{"compound": "diamond (carbon)", "method": "SCAN", "zone-center transverse-optic mode frequency ωTO [cm^-1]": 1343, "LO phonon frequency at Γ [cm^-1]": 1343, "measured": "zone-centre TO phonon = 1330 cm⁻¹ (diamond, table mostly at 300 K), zone-centre LO phonon = 39.9 THz (diamond, 300 K, TO and LO degenerate at zone centre, Raman spectroscopy)"}